Simulation summary

Within HSE06, CuGa<sub>4</sub>AlTe<sub>8</sub> (space group #111) is found to have an onset of strong absorption (10 per μm) of 2.434 eV, a reflectance at 589 nm of 27.93 %, a refractive index at 589 nm of 3.210, an extinction coefficient at 589 nm of 0.306, a refractive index at 193 nm of 1.841 and an extinction coefficient at 193 nm of 2.441.

Within HSE06, LaSc<sub>3</sub>O<sub>6</sub> (space group #148) is found to have an onset of strong absorption (10 per μm) of 6.106 eV, a reflectance at 589 nm of 10.09 %, a refractive index at 589 nm of 1.931, an extinction coefficient at 589 nm of 0.000, a refractive index at 193 nm of 2.624 and an extinction coefficient at 193 nm of 0.336.

Within N12-SX, BiInS<sub>3</sub> (space group #36) is found to have an onset of strong absorption (10 per μm) of 3.179 eV, a reflectance at 589 nm of 25.29 %, a refractive index at 589 nm of 3.023, an extinction coefficient at 589 nm of 0.000, a refractive index at 193 nm of 1.600 and an extinction coefficient at 193 nm of 2.084.

SnGe<sub>3</sub>O<sub>6</sub> (space group #146) was studied in r²SCANh, where its onset of strong absorption (10 per μm) equals 4.314 eV, its reflectance at 589 nm equals 12.05 %, its refractive index at 589 nm equals 2.063, its extinction coefficient at 589 nm equals 0.000, its refractive index at 193 nm equals 2.005 and its extinction coefficient at 193 nm equals 0.883.

Within HSE06, SrZnPF (space group #129) is found to have an onset of strong absorption (10 per μm) of 3.574 eV, a reflectance at 589 nm of 20.59 %, a refractive index at 589 nm of 2.661, an extinction coefficient at 589 nm of 0.001, a refractive index at 193 nm of 1.329 and an extinction coefficient at 193 nm of 2.693.

YbFCl (space group P4/nmm) (at 6 GPa) was studied in TASK, where its onset of strong absorption (10 per μm) equals 9.457 eV, its reflectance at 589 nm equals 6.873 %, its refractive index at 589 nm equals 1.711, its extinction coefficient at 589 nm equals 0.000, its refractive index at 193 nm equals 1.867 and its extinction coefficient at 193 nm equals 0.000.

GeS<sub>3</sub> (space group #11) (under 1.5 GPa pressure) was studied in rev-vdW-DF2 (remark: doubtful: so small a gap may close between the k-points), where its onset of strong absorption (10 per μm) equals 0.665 eV, its reflectance at 589 nm equals 47.11 %, its refractive index at 589 nm equals 3.055, its extinction coefficient at 589 nm equals 2.581, its refractive index at 193 nm equals 1.585 and its extinction coefficient at 193 nm equals 1.674. Experimentally, GeS3 (amorphous) at ambient pressure has a refractive index of 2.132 (at 589 nm).

Ca<sub>2</sub>Si<sub>3</sub>O<sub>8</sub> (space group #12) ((001)-plane biaxial strain: +0.5%) was studied in r²SCAN, where its onset of strong absorption (10 per μm) equals 6.778 eV, its reflectance at 589 nm equals 7.700 %, its refractive index at 589 nm equals 1.768, its extinction coefficient at 589 nm equals 0.000, its refractive index at 193 nm equals 2.053 and its extinction coefficient at 193 nm equals 0.099.